Computed values

- rhombohedral CaYPS (No. 160): DFT (PBEsol) cell volume (hexagonal axes, Z = 3) 269.4 Å³
- hexagonal Mn4AuC2As (No. 187): DFT (r2SCAN) cell volume 94.40 Å³, number of atoms in the cell 8
- tetragonal NaMn2HS2 (No. 107): DFT (r2SCAN) cell volume 219.0 Å³, number of atoms in the cell 12
- rhombohedral MgZnS2 (No. 166): DFT (PBEsol) cell volume (hexagonal axes) 269.7 Å³, number of atoms in the cell 12
- hexagonal scandium arsenide (ScAs) (No. 194): DFT (PBEsol) cell volume (4 atoms) 82.00 Å³, volume per atom 20.50 Å³
- CuAgAl (P21/m): DFT (r2SCAN) cell volume 86.82 Å³, number of atoms in the cell 6
- monoclinic CuAlSTe (No. 5): DFT (r2SCAN) cell volume 361.5 Å³, number of formula units Z 4
- monoclinic zirconium titanate (ZrTiO4) (No. 12): DFT (r2SCAN) cell volume 311.3 Å³, number of atoms in the cell 24
- tetragonal Na2CoMnO4 (No. 119): PET-OMat-S (machine-learned potential) cell volume (Z = 2) 174.5 Å³, volume per atom 10.90 Å³
- bcc molybdenum: optB88-vdW cell volume 31.54 Å³, number of atoms in the cell 2
- rhombohedral ScGaI6 (No. 146): r2SCAN+rVV10 cell volume (hexagonal axes) 887.0 Å³, number of formula units Z 3, volume per atom 36.96 Å³
- hexagonal Pt2Zn (No. 194): DFT (PBEsol) cell volume 87.12 Å³, number of formula units Z 2
- alpha-Cs3Sb2Cl9 (P321): DFT (PBE) cell volume 507.4 Å³, number of atoms in the cell 14
- monoclinic HfZrSSe3 (No. 8): rev-vdW-DF2 cell volume 294.7 Å³, number of formula units Z 2
- hexagonal LaPd2Ga3 (No. 191): hybrid DFT (HSE06) cell volume 110.6 Å³, number of formula units Z 1
- orthorhombic Nb2WMo (No. 47): DFT (LDA) cell volume 63.86 Å³, number of formula units Z 1